DFT results

formula & symmetry & system & method & remark & κ_lat,b(300 K) from r²SCAN+U BTE calculations with the mass of one atomic species changed [W/(m·K)] & r²SCAN+U Boltzmann transport lattice thermal conductivity κ_lat along c at 300 K with one element assigned a different mass [W/(m·K)] \\
\hline
delafossite AgFeO2 & R-3m & temperature: 300, mass of: Ag, mass: 23.0 & Boltzmann equation in r²SCAN+U, with Ag's mass set to 23 & without scattering by spins & 20.50 & 28.28 \\